compound; space group; case; method; result
PtTe₅; P2/m, no. 10; [010]–[100] shear strain: +1.12%; DFT-PBEsol; "density of states within about 0.2 eV of the Fermi level 0.317 states/eV per atom; energy relative to the unstrained cell 0.419 meV/atom; shear stress 0.427 GPa"
GdVO₃; Pm3̄m, no. 221; lattice parameters set to PrVO₃ values; DFT (r2SCAN); "density of states within about 0.2 eV of the Fermi level 1.535 states/eV per atom; spin polarisation near the Fermi level -19.48 %"
TiPt (110) surface; P4/mmm, no. 123; 17.7 Å slab; hybrid DFT (HSE06); density of states within about 0.2 eV of the Fermi level 0.860 states/eV per atom
Sc₄S; R3̄m, no. 166; -; optB88-vdW; density of states within about 0.2 eV of the Fermi level 1.385 states/eV per atom